First-principles data

| Compound | Space group | Functional | Result |
|---|---|---|---|
| Ti<sub>2</sub>GeN | No. 194 | r2SCAN meta-GGA | unit-cell volume 102.3 Å³; number of formula units Z 2; volume per atom 12.78 Å³ |
| hafnium selenide Hf<sub>2</sub>Se | No. 194 | optB88-vdW | unit-cell volume 127.0 Å³; number of atoms in the cell 6 |
| BaZn<sub>4</sub>La intermetallic | No. 216 | PET-OMat-S (machine-learned potential) | unit-cell volume (24 atoms) 555.5 Å³ |
| Tl<sub>2</sub>Ca(SeO<sub>3</sub>)<sub>2</sub> | No. 12 | r2SCAN+rVV10 | unit-cell volume 381.9 Å³; number of formula units Z 2 |